Task: estimate the HSE result for Ag2 Cs3 I1 (C2/c, monoclinic).
Answer: unit cell volume (Z = 4) 1441 Å³

Q: What does MACE-MPA-0 (machine-learned potential) give for KNiS2 (C2/c) (remark: doubtful: it relaxed to a cell whose proportions differ from the given one's by over 8%)?
A: The cell volume V (16 atoms) is 381.7 Å³ and the volume per atom is 23.86 Å³.

Task: estimate the r2SCAN+D4 result for HfGeSe3 (R3m).
Answer: volume of the unit cell (hexagonal axes) 383.9 Å³ and number of formula units Z 3

Q: What does CHGNet 0.3.0 (machine-learned potential) give for Ag1 O4 Ta1 Zn1 (I-4, tetragonal)?
A: The unit cell volume (14 atoms) is 240.7 Å³.

Q: What does r²SCAN give for Cu1 In1 S1 Se1 (Pmm2, orthorhombic)?
A: The unit-cell volume (4 atoms) is 91.34 Å³ and the volume per atom is 22.84 Å³.

Task: estimate the r2SCAN+rVV10 result for Cu1 Ga2 Li1 Te4 (I-4, tetragonal).
Answer: unit cell volume (16 atoms) 447.4 Å³ and volume per atom 27.96 Å³

Q: What does PET-MAD-S 1.6 (machine-learned potential) give for Hg4 Se3 Te1 (Pmm2, orthorhombic)?
A: The unit cell volume (8 atoms) is 249.3 Å³.

Q: What does HSE give for Ga2O3 (Ia-3)?
A: The unit cell volume (80 atoms) is 794.4 Å³.

Task: estimate the HSEsol result for SrPtCuZn (R3m).
Answer: conventional cell volume (hexagonal axes) 253.9 Å³ and number of formula units Z 3

Q: What does PET-OMat-S+D3(BJ) (machine-learned potential) give for hafnium titanate (P2_1, monoclinic)?
A: The cell volume is 126.9 Å³ and the number of atoms in the cell is 12.

Q: What does r²SCAN give for C8 Mo3 V6 (P6_3/mcm, hexagonal)?
A: The cell volume (Z = 2) is 339.7 Å³.

Q: What does r²SCAN give for C1 Si3 Ti3 W2 (P6_3/mcm, hexagonal)?
A: The cell volume is 243.9 Å³ and the number of formula units Z is 2.